First-principles data

We ran r²SCAN on AuSb2As [R-3m] and found that its Au–Sb nearest-neighbor distance is 2.84 angstrom and its Sb–As nearest-neighbor distance is 2.90 angstrom. When SrAlPuO6 [P-31c] is calculated with r2SCAN+U, the Al–O nearest-neighbor distance is 1.92 angstrom, the Pu–O nearest-neighbor distance is 2.00 angstrom and the Sr–O nearest-neighbor distance is 2.52 angstrom. We ran r2SCAN+U on CrSnF4 [C2/c] and found that its Cr–F nearest-neighbor distance is 2.00 angstrom and its Sn–F nearest-neighbor distance is 2.43 angstrom. When Ba2Sr3Mg4 [P-3m1] is calculated with r²SCAN, the closest Mg–Mg contact distance is 3.17 angstrom, the Ba–Mg nearest-neighbor distance is 3.54 angstrom and the Sr–Mg nearest-neighbor distance is 3.60 angstrom.